## SnFCl (P4/nmm)
SevenNet-l3i5 (machine-learned potential) results
unit cell volume: 123.1 Å³
number of atoms in the cell: 6
volume per atom: 20.51 Å³

## C15 HfNi<sub>2</sub> (Fd-3m)
PBEsol results
unit cell volume: 318.0 Å³
number of formula units Z: 8
volume per atom: 13.25 Å³

## trigonal PtCu<sub>3</sub>Al<sub>6</sub> (P3m1)
PBEsol results
unit-cell volume: 149.6 Å³
number of atoms in the cell: 10

## CsRb3S2 (P-4m2)
PBEsol results
unit cell volume (6 atoms): 234.8 Å³